Simulation summary

Calculations on Al vacancy in Zn2AlO2N in Cmc21 (in equilibrium with the phases into which the crystal would decompose) with r2SCAN with HSE06 band edges (remark: further charges may be stable) yield a formation energy at the VBM for charge state +1 of 4.44 eV, a formation energy at the VBM for charge state 0 of 6.30 eV, a formation energy at the VBM for charge state -1 of 8.01 eV, a formation energy at the VBM for charge state -2 of 11.04 eV and a formation energy at the VBM for charge state -3 of 14.76 eV.

With PBEsol, we obtain for OSb₂Sr₄ in I4mm, No. 107 an effective mass of electrons of 0.20 m_e.